Computed values

When La2PtIn3 in P63/mmc is calculated with r²SCAN, the Vzz at the La nucleus is 16.1 ×10²¹ V/m², the ηQ(La) is 0.00, the modulus of the lanthanum nuclear quadrupole coupling e²Qq/h is 80.0 MHz, the highest-frequency La NQR line is 17.1 MHz, the Vzz at the In nucleus is 9.62 ×10²¹ V/m² and the ηQ(In) is 0.81.
We ran r²SCAN on the Ca-Mg-Ga compound Ca₂Mg₃Ga in Cm, #8 and found that its Vzz at the Ga nucleus is -3.28 ×10²¹ V/m², its ηQ(Ga) is 0.77, its modulus of the gallium nuclear quadrupole coupling e²Qq/h is 13.6 MHz and its highest-frequency Ga NQR line is 7.42 MHz.
When Pa5Zr in C2/m is calculated with r²SCAN, the Vzz at the Zr nucleus is 1.85 ×10²¹ V/m², the ηQ(Zr) is 0.15, the modulus of the zirconium nuclear quadrupole coupling e²Qq/h is 7.89 MHz and the highest-frequency Zr NQR line is 2.36 MHz.
When VS2 in P63mc is calculated with r2SCAN+rVV10, the Vzz at the V nucleus is -5.28 ×10²¹ V/m², the ηQ(V) is 0.00, the modulus of the vanadium nuclear quadrupole coupling e²Qq/h is 6.64 MHz and the highest-frequency V NQR line is 1.42 MHz.